Calculated properties

| Crystal | Space group | Case | Functional | Remark | Result |
|---|---|---|---|---|---|
| SrNiC | C2/m | - | r2SCAN meta-GGA | - | heat of formation -0.1 eV per atom |
| MnRuAl | P4/nmm | - | rMS-RPBEl | - | DOS near E_F (about ±0.2 eV) 0.995 states/eV per atom |
| CrB₂O₆ | Ibam | - | r2SCAN meta-GGA | has imaginary modes | largest imaginary phonon frequency -51 1/cm; frequency of the highest phonon mode 1353 1/cm; frequency of the uppermost LO branch as q → 0 1353 1/cm |
| Ag₂Sn | P1̄ | - | DFT (PBEsol) | - | mean atomic volume 19 Å³/atom |
| CsAgRhF₆ | P312 | - | r2SCAN meta-GGA | - | mean atomic volume 21 Å³/atom |
| Sr₄LaBiSe₄ | I4/m | - | r2SCAN meta-GGA | - | B_0 44 GPa |
| LiCuCO3 | P21/c | Li vacancy | r²SCAN with HSE06 band edges | further charges may be stable | unpaired electron count at charge 0 1; unpaired electron count at charge -1 0.00 |
| FePSe | Pmn21 | - | r2SCAN meta-GGA | - | max. atomic-sphere spin moment m_s 1.02 μB; mean spin splitting ⟨ΔE_s⟩ of the filled bands (topmost 1 eV) 0.087 eV; average spin splitting in the lowest 1 eV of unoccupied states 0.064 eV; maximum spin polarisation of the current 9 %; energy of the most stable non-altermagnetic spin configuration with respect to the most stable altermagnetic one 4.7 meV per magnetic atom |
| Ag₂BeSnS₄ | I4̄ | at T = 300 K | r2SCAN meta-GGA | - | median mean free path of heat carriers 20 nm; κ-weighted median phonon speed 1.6 km/s; median phonon lifetime (heat-carrying modes) 10 ps |
| BaAu₂Te₂ | R3̄m | temperature: 300 | Boltzmann equation in PET-MAD, on a structure that the potential relaxed and DFT didn't | - | mean frequency-normalised phonon linewidth at 300 K from MLIP-based Boltzmann transport 8.50 % |
| Pd₂ZnIn₂ | P3̄m1 | - | r2SCAN meta-GGA | - | R at λ = 450 nm 54 %; R at λ = 550 nm 50 %; R at λ = 633 nm 47 %; R at λ = 650 nm 46 % |
| SrIn₂Bi | - | film with its surfaces parallel to the (100) planes, thickness ≈ 10 Å, indices referred to the ordered cell, Ga substituted for the outermost In | r2SCAN meta-GGA | - | DOS near E_F (about ±0.2 eV) 0.335 states/eV per atom |
| ScSe₂ | P1̄ | nanosheet, 3-layer slab | DFT-LDA | - | directionally averaged hole effective mass (harmonic mean) 1.284 m_0 |
| C20H14N4 | P-1 | - | r²SCAN+rVV10 shifted to the HSE06 gap | - | principal refractive index at 589 nm (40° from a) 1.69; n(589 nm) at 38° from the b axis 2.22; refractive index at 20° from [001] at a wavelength of 589 nm 2.32 |
| cubic PbTiO₃(110)/tetragonal CuInS₂(110) heterostructure | - | - | r²SCAN+rVV10 with HSE06 band edges | - | band offset VBM(PbTiO₃) − VBM(CuInS₂) -1.54 eV; band offset CBM(PbTiO₃) − CBM(CuInS₂) -0.0181 eV |
| SrGe₂B₂O₈ | Pnma | (101) surface, 2 O termination above Sr | r2SCAN meta-GGA | - | outward relaxation of surface O atoms relative to the slab center 0.01 Å |
| C₁₄H₁₄CdN₄S₂ | P2₁/c | - | r²SCAN+rVV10 | - | 1s orbital population per H atom (occupied states) 0.7; occupied H 1s band centre relative to the VBM -5.34 eV; 3p orbital population per S atom (occupied states) 4.4; occupied S 3p band centre relative to the VBM -1.79 eV |
| tetragonal Ruddlesden-Popper Sr₃Hf₂O₇ | - | hole carriers | r²SCAN with spin–orbit coupling | - | Seebeck coefficient at 300 K and a carrier concentration of 1e+18 cm⁻³ 634 μV K⁻¹; Seebeck coefficient at 300 K and a carrier concentration of 1e+19 cm⁻³ 436 μV K⁻¹; Seebeck coefficient at 300 K and a carrier concentration of 1e+20 cm⁻³ 245 μV K⁻¹; Seebeck coefficient at 300 K and a carrier concentration of 1e+21 cm⁻³ 116 μV K⁻¹ |
| R-3c Ga2O3(0001) on R-3c AlF3(10-11) | - | - | r²SCAN+rVV10 | - | shortest nearest-neighbour distance across the interface 1.84 Å |
| PbP7 | P21/c | - | r2SCAN meta-GGA | - | effective mass of holes in the b direction 0.24 m_0; effective mass of holes at 14° to the a-axis 0.74 m_0; effective hole mass along a direction tilted 14° from the normal to the a–b plane 2.7 m_0 |
| ScCo₂Ga₃ | Cmcm | - | r2SCAN meta-GGA | - | absolute value of eQV_zz/h at the cobalt nucleus 23.5 MHz; highest NQR transition frequency for Co 4.92 MHz |
| CaCu5-type ThFe₅ | - | (101̄1) surface, a half layer of Fe termination above Fe and ThFe₂ | r2SCAN meta-GGA | - | Fe magnetic moment (topmost sites, within atomic spheres) 2.98 μB; Th magnetic moment (topmost sites, within atomic spheres) 0.38 μB |
| ErCuSi | P6₃/mmc | - | r2SCAN meta-GGA | - | interband part of Im ε(ω) at a photon energy of 3 eV 7.2; interband part of Im ε(ω) at a photon energy of 5 eV 11 |
| Ca₂MnGeO₆ | P2₁/c | - | r²SCAN+U | - | Ca root mean square displacement (1D RMSD) at 0 K 0.046 Å; Mn root mean square displacement (1D RMSD) at 0 K 0.033 Å; Ge root mean square displacement (1D RMSD) at 0 K 0.032 Å; O root mean square displacement (1D RMSD) at 0 K 0.054 Å |